Ga3AlPSb3 (Amm2)
functional: GGA-PBEsol
lowest zone-centre optic mode frequency (negative when imaginary): 41.91 cm^-1

Mg3RbCs2H9 (R-3m), -3% strain along [11-20], no Poisson relaxation
functional: HSE
lowest zone-centre optic mode frequency (negative when imaginary): 57.10 cm^-1

Li2Rb2OBr2 (I4/mmm)
functional: BLYP+D3
lowest zone-centre optic mode frequency (negative when imaginary): -219.1 cm^-1

Zn2Ni3Ba (P6/mmm)
functional: MACE-MPA-0 (machine-learned potential)
lowest zone-centre optic mode frequency (negative when imaginary): 36.88 cm^-1

ZnAu (P-6m2), lattice fixed to that of AuAl
functional: HSE12s
lowest zone-centre optic mode frequency (negative when imaginary): 143.7 cm^-1

SrPbF6 (R-3m), on the lattice of SrGeF6
functional: LDA+U
lowest zone-centre optic mode frequency (negative when imaginary): -179.2 cm^-1

PbCu2Se2Te (Imm2)
functional: GGA-PBEsol
lowest zone-centre optic mode frequency (negative when imaginary): 33.41 cm^-1

CdCa2Te2S (Immm)
functional: BEEF-vdW
lowest zone-centre optic mode frequency (negative when imaginary): -68.72 cm^-1

bismuthinite (Bi2S3), shear strain of +3.6% between the [010] and [100] directions
functional: HSE06+D3
lowest zone-centre optic mode frequency (negative when imaginary): 15.30 cm^-1

TaScCa2O6 (P4/mmm)
functional: GGA-PBEsol
lowest zone-centre optic mode frequency (negative when imaginary): -222.6 cm^-1
average electronic part of the relative permittivity: 4.833
directionally averaged long-wavelength refractive index: 2.199
birefringence (ne − no): 0.007

Ga2S2Te (I41md)
functional: GGA-PBEsol
lowest zone-centre optic mode frequency (negative when imaginary): 46.91 cm^-1
direction-averaged lattice contribution to the thermal conductivity at room temperature: 2.952 W/(m K)
κ_lat ⊥ c at room temperature: 2.915 W/(m K)
isotopically pure lattice thermal conductivity κ_pure at room temperature, averaged over x, y and z: 2.987 W/(m K)

SnGe3Si6 (I-4m2), -3% strain along [110], no Poisson relaxation
functional: GFN1-xTB (tight binding)
lowest zone-centre optic mode frequency (negative when imaginary): 24.41 cm^-1

trigonal silver fulminate (AgNCO) (R-3)
functional: GGA-PBEsol
lowest zone-centre optic mode frequency (negative when imaginary): 20.32 cm^-1
average electronic part of the relative permittivity: 3.801
directionally averaged long-wavelength refractive index: 1.950
birefringence (ne − no): 0.356

Ta2O5 (Pbam)
functional: GGA-PBEsol
lowest zone-centre optic mode frequency (negative when imaginary): 50.45 cm^-1
direction-averaged lattice contribution to the thermal conductivity at room temperature: 3.322 W/(m K)
isotopically pure lattice thermal conductivity κ_pure at room temperature, averaged over x, y and z: 3.323 W/(m K)
observed: Ta2O5 (phase not stated): thermal conductivity = 0.2 W/(m K) (thin film coating, photothermal displacement)

AlInPAs (Pmm2), +1.5% [001] uniaxial strain
functional: PET-MAD-S 1.6 (machine-learned potential)
lowest zone-centre optic mode frequency (negative when imaginary): 50.60 cm^-1

Al2Ru3Ta (P4/mmm), lattice fixed to that of TaRu3In2
functional: PET-MAD-S 1.6 (machine-learned potential)
lowest zone-centre optic mode frequency (negative when imaginary): 78.48 cm^-1

GaPdHf (P-6m2)
functional: GGA-PBEsol
lowest zone-centre optic mode frequency (negative when imaginary): 95.61 cm^-1

CuBa2Se3 (Immm)
functional: optB88-vdW
lowest zone-centre optic mode frequency (negative when imaginary): 50.19 cm^-1

WIn6O12 (R-3), -3% equibiaxial strain in (0001)
functional: GGA-PBEsol
lowest zone-centre optic mode frequency (negative when imaginary): 92.54 cm^-1
average electronic part of the relative permittivity: 5.383
directionally averaged long-wavelength refractive index: 2.320
birefringence (ne − no): -0.077

Li4Br2IClF4 (Amm2)
functional: r²SCAN
lowest zone-centre optic mode frequency (negative when imaginary): -213.5 cm^-1

GeSi3 (Pmmn)
functional: r²SCAN
lowest zone-centre optic mode frequency (negative when imaginary): 103.8 cm^-1

NbTaZr2Ge2 (Immm), +3% biaxial strain parallel to (001), zero out-of-plane strain
functional: HSE
lowest zone-centre optic mode frequency (negative when imaginary): 111.5 cm^-1

IBr (P21/c), on the lattice of ICl
functional: HSE06+D3(BJ)
lowest zone-centre optic mode frequency (negative when imaginary): 18.37 cm^-1

CoYLa (Immm), +1.6% [100] uniaxial strain
functional: HSE
lowest zone-centre optic mode frequency (negative when imaginary): 49.48 cm^-1